DFT results

We ran r2SCAN+rVV10 on Rh2SbTe2 (P63/mmc) and found that its reflection dip wavelength λ_dip is 420 nm and its reflectance R(λ_dip) is 45 %. When Co2RhAl8 (Immm) is calculated with r²SCAN, the reflection dip wavelength λ_dip is 600 nm and the reflectance R(λ_dip) is 46 %. When Ca2NiZn3Ge4 (P-4m2) is calculated with r²SCAN, the reflection dip wavelength λ_dip is 560 nm and the reflectance R(λ_dip) is 47 %. We ran r²SCAN on SrZnGe2 (Cmcm) and found that its reflection dip wavelength λ_dip is 440 nm and its reflectance R(λ_dip) is 43 %. When La3Pd4Ge4 (Immm) is calculated with r²SCAN, the reflection dip wavelength λ_dip is 420 nm and the reflectance R(λ_dip) is 36 %. When Y3Ag2Ga (P-3m1) is calculated with r²SCAN, the reflection dip wavelength λ_dip is 410 nm and the reflectance R(λ_dip) is 41 %. We ran r2SCAN+rVV10 on ZrSbSe4 (C2/m) and found that its reflection dip wavelength λ_dip is 500 nm and its reflectance R(λ_dip) is 25 %. We ran r²SCAN on HfCoNiGa (F-43m) and found that its reflection dip wavelength λ_dip is 460 nm and its reflectance R(λ_dip) is 36 %.